{"compound": "LaSi(010) surface", "space_group": "Cmcm", "method": "r2SCAN", "non-dissociative N2 adsorption energy with the r2SCAN functional [eV]": -0.85}